formula & space group & method & result \\
\hline
CoRuZr₂ & P4/mmm & DFT-r2SCAN & magnetic moment on the zirconium atom -0.11 μB; magnetic moment on the cobalt atom 1.52 μB; magnetic moment on the ruthenium atom 0.15 μB \\
Ba3MnTi2O8 & P-3m1 & r2SCAN+U & magnetic moment on the manganese atom 4.25 μB; magnetic moment on the titanium atom 0.04 μB \\